1. Sr4Te2SeS [P2/m]: r²SCAN+rVV10 mean atoms-in-molecules (AIM) charge on Sr 1.50 e, mean atoms-in-molecules (AIM) charge on Te -1.46 e, mean atoms-in-molecules (AIM) charge on Se -1.51 e, mean atoms-in-molecules (AIM) charge on S -1.55 e
2. Sr$_2$ZnSbN [P2$_1$/m]: HSE06 calculated energy gap 1.02 eV
3. ZnYSn$_2$ [P4/mmm]: HSE06 bulk modulus B$_0$ 65 GPa
4. Ag2GaAlO4 [P-3m1]: r²SCAN ΔE$_f$ -1.79 eV atom⁻¹
5. Sr$_3$Pt$_2$P$_3$ [Cmcm]: r²SCAN mean atoms-in-molecules (AIM) charge on Sr 1.42 e, mean atoms-in-molecules (AIM) charge on Pt -0.92 e, mean atoms-in-molecules (AIM) charge on P -0.80 e
6. MgPdZn [Imma]: r²SCAN ΔE$_f$ -0.54 eV atom⁻¹
7. Y$_3$MgRhIr$_2$Zn$_2$ [Amm2]: r²SCAN reflectivity for light of wavelength 450 nm 58 %, reflectivity for light of wavelength 550 nm 55 %, reflectivity for light of wavelength 633 nm 56 %, reflectivity for light of wavelength 650 nm 57 %
8. Ra$_2$YbTaO$_6$ [Fm-3m]: r²SCAN principal component of the electric field gradient at the radium site -0.28 ×10²¹ V/m², quadrupole asymmetry parameter for radium 0.00, principal component of the electric field gradient at the tantalum site -0.51 ×10²¹ V/m², quadrupole asymmetry parameter for tantalum 0.00, Ta NQCC (absolute value) 39.2 MHz, max. NQR freq. (Ta) 8.40 MHz
9. Fe$_2$IrPd [P4/mmm]: r²SCAN elastic constant C$_{11}$ 351 GPa, elastic constant C$_{12}$ 76.6 GPa, elastic constant C$_{13}$ 182 GPa, elastic constant C$_{33}$ 276 GPa, elastic constant C$_{44}$ 129 GPa, elastic constant C$_{66}$ 70.9 GPa
10. Mg3Pd12Zn [P4/mmm]: r²SCAN principal component of the electric field gradient at the zinc site -0.17 ×10²¹ V/m², quadrupole asymmetry parameter for zinc 0.00, Zn NQCC (absolute value) 0.508 MHz, max. NQR freq. (Zn) 0.152 MHz
11. rock-salt YN [Fm-3m]: r²SCAN+SOC (remark: The undoped crystal's own electrons and holes change the coefficient by 10 μV/K or more up to 10¹⁸ per cm³ at 600 K and up to 10¹⁹ at 900 K, and the second set's often at heavier doping and lower temperature too. Those values, of which some even have their sign reversed, hang on the gap, and on giving electrons and holes the same relaxation time. r2SCAN usually makes a gap too narrow. HSE06 gives these bands a gap of 1.07 eV) Seebeck coefficient S of the undoped material at 300 K -477 uV/K, Seebeck coefficient S of the undoped material at 600 K -244 uV/K, Seebeck coefficient S of the undoped material at 900 K -163 uV/K
12. melt-quenched amorphous SrTiO (atomic ratio Sr:Ti:O = 20:20:60), substitutional Al impurity at the Ti site, site-averaged, E$_F$ at VBM, referenced to fcc Al and ω-Ti: r²SCAN (remark: the same calculation in HSE06 failed its lab check; a learned potential made the glass) defect formation energy (q = 0) 3.12 eV, defect formation energy (q = -1) 3.61 eV
13. Ba$_2$HgI$_6$ [P2$_1$/c]: r²SCAN+rVV10 bulk modulus B$_0$ 21 GPa
14. Ca$_3$AsCl$_3$ [Pm-3m], valence-band holes: HSE06+SOC maximum power factor divided by relaxation time at 300 K 5.3 ×10¹⁰ W/(m K² s), maximum power factor divided by relaxation time at 600 K 19 ×10¹⁰ W/(m K² s), maximum power factor divided by relaxation time at 900 K 37 ×10¹⁰ W/(m K² s)
15. AcGeF$_7$ [P2$_1$/m]: HSE06 calculated direct band gap 8.85 eV, calculated energy gap including spin-orbit interaction 8.81 eV, calculated minimum direct band gap with spin-orbit coupling 8.84 eV
16. CO2 [Pnma], at 2 GPa: PET-OMAD-S+D3(BJ) (machine-learned potential) lowest optical-branch frequency at the BZ center (negative for an imaginary mode) 46.97 cm-1
17. Bi$_2$GeO$_5$(110) grown on CaZrO$_3$(100): r²SCAN+rVV10 ideal work of separation (W$_{sep}$) 1.61 J/m², shortest interatomic distance across the interface 2.07 Å, interfacial dipole -0.65 eV
18. (H3O)4HfOsF12 [P-1]: r²SCAN+rVV10 bulk modulus B$_0$ 15 GPa
19. Zr$_2$Cu$_2$Al [Cmmm], (041) surface plane: r²SCAN WF 3.79 eV
20. YPSe$_3$S [P-1]: r²SCAN+rVV10 upper limit of the phonon spectrum 533 cm-1, highest long-wavelength LO phonon frequency ω$_{LO}$ 533 cm-1, average phonon frequency 198 cm-1, θ$_D$ (from mean phonon frequency) 381 K, largest gap in the phonon spectrum 139 cm-1, ZPVE 36.9 meV atom⁻¹
21. ScZr3Ir4 [Pmmm]: r²SCAN 3d-projected local density of states at the Fermi level per eV per scandium atom 0.53, 4d-projected local density of states at the Fermi level per eV per zirconium atom 0.88, 5d-projected local density of states at the Fermi level per eV per iridium atom 0.48
22. GdFe$_3$O$_6$ [Pnma]: r²SCAN magnetization M 0.00 μB per atom
23. NbO$_2$F [Cc], absolute temperature 300 K: r²SCAN 100 × F$_{cubic}$/F$_{harmonic}$ at classical thermal displacements 15, 100 × τ$_{4ph}$⁻¹/τ$_{total}$⁻¹ for heat-carrying modes 16, off-diagonal contribution to lattice thermal conductivity in percent 17
24. SrBi$_2$ZrO$_6$ [R3], electron transport: r²SCAN+SOC maximum power factor divided by relaxation time at 300 K 11 ×10¹⁰ W/(m K² s), maximum power factor divided by relaxation time at 600 K 18 ×10¹⁰ W/(m K² s), maximum power factor divided by relaxation time at 900 K 20 ×10¹⁰ W/(m K² s)